First-principles data

Crystal, Space group, Theory, Result
BeHg4Te5, I-4, r2SCAN+SOC, cell volume V 641.5 Å³; number of atoms in the cell 20; volume per atom 32.07 Å³
Sc4Pd3AuHg4, P4mm, r2SCAN, volume of the conventional unit cell 224.2 Å³; number of atoms in the cell 12
LaGaSe2, Cmcm, r2SCAN, cell volume (Z = 4) 441.7 Å³; volume per atom 27.60 Å³
Y5CuTe4, I4/m, r2SCAN+rVV10, cell volume (20 atoms) 560.6 Å³; volume per atom 28.03 Å³
Hf2Al, I4/mmm, HSE06, unit cell volume 121.7 Å³; number of formula units Z 2
K4AgAuBiSb, Cm, PBE, conventional cell volume (Z = 2) 574.1 Å³
MgHf2O5, Cmcm, PET-OMat-S+D3(BJ) (machine-learned potential), unit cell volume (Z = 4) 423.7 Å³; volume per atom 13.24 Å³
KLaYMnO5, Imm2, SevenNet-0 (machine-learned potential), volume of the conventional unit cell 267.1 Å³; number of formula units Z 2; volume per atom 14.84 Å³